DFT results

1. barium aluminum selenide BaAl2Se4 (Ama2, No. 40): DFT (r2SCAN) softest optical mode frequency at q = 0 (negative if unstable) -38.98 cm⁻¹, mean electronic dielectric constant ε∞ 4.761, isotropically averaged refractive index n(λ → ∞) 2.182
2. Co5RhPt2 intermetallic (P3m1, No. 156): MACE-MPA-0 (machine-learned potential) softest optical mode frequency at q = 0 (negative if unstable) 23.80 cm⁻¹
3. cadmium aluminum chloride CdAlCl5 (Immm, No. 71): PET-MAD-S 1.6 (machine-learned potential) softest optical mode frequency at q = 0 (negative if unstable) -73.75 cm⁻¹
4. FePtNi10 intermetallic (C2/m, No. 12), -0.8% uniaxial strain along [010]: DFT (PBEsol) softest optical mode frequency at q = 0 (negative if unstable) 113.5 cm⁻¹
5. ZnCd5SSe5 (R3, No. 146), -0.5% biaxial strain in the (0001) plane: PET-OMAD-S (machine-learned potential) softest optical mode frequency at q = 0 (negative if unstable) 35.17 cm⁻¹
6. Nb2RuNi (P4/mmm): BEEF-vdW softest optical mode frequency at q = 0 (negative if unstable) 125.3 cm⁻¹
7. lithium zinc indium oxide LiZn2InO4 (I-42m, No. 121): optB88-vdW softest optical mode frequency at q = 0 (negative if unstable) 127.2 cm⁻¹
8. SiO2 (P2_1/c, No. 14), -0.8% biaxial strain in the (001) plane: DFT (r2SCAN) softest optical mode frequency at q = 0 (negative if unstable) 23.68 cm⁻¹, mean electronic dielectric constant ε∞ 2.203, isotropically averaged refractive index n(λ → ∞) 1.484 [experiment: unstrained SiO2 (amorphous): electronic permittivity 2.13 (293 K, square of refractive index); unstrained SiO2 (phase not stated): refractive index 1.54 (powder, filler pigment)]
9. RbNiBiF6 (P3): DFT (PBEsol) softest optical mode frequency at q = 0 (negative if unstable) 74.69 cm⁻¹
10. HfTeS4 (C2/m): PET-OMAD-S+D3(BJ) (machine-learned potential) softest optical mode frequency at q = 0 (negative if unstable) 55.62 cm⁻¹
11. titanium copper arsenide Ti2CuAs4 (P-4m2, No. 115): MACE-MPA-0 (machine-learned potential) softest optical mode frequency at q = 0 (negative if unstable) 86.79 cm⁻¹
12. Nb2TaMo (Pmmm), on the lattice of Nb2WMo: vdW-DF2 softest optical mode frequency at q = 0 (negative if unstable) 142.4 cm⁻¹
13. HgZn3S3Se (R3m): BEEF-vdW softest optical mode frequency at q = 0 (negative if unstable) 23.31 cm⁻¹
14. ordered HgS0.2Se0.2Te0.6 (R3m, No. 160), -2% uniaxial strain along [0001]: DFT (PBEsol) softest optical mode frequency at q = 0 (negative if unstable) 13.06 cm⁻¹
15. Zr2NiAl8 intermetallic (P4/mmm, No. 123): DFT (PBEsol) softest optical mode frequency at q = 0 (negative if unstable) 114.4 cm⁻¹, ρab (phonon-limited, 300 K) 19.23 uOhm cm, c-axis ρe-ph at 300 K 31.84 uOhm cm, total EPC strength λ 0.390, electronic mean free path at T = 300 K 7.018 nm
16. cesium sodium thallium fluoride Cs2NaTlF6 (Fm-3m, No. 225): DFT (r2SCAN) softest optical mode frequency at q = 0 (negative if unstable) 71.33 cm⁻¹, mean electronic dielectric constant ε∞ 2.367, isotropically averaged refractive index n(λ → ∞) 1.538, refractive index difference ne − no 0.000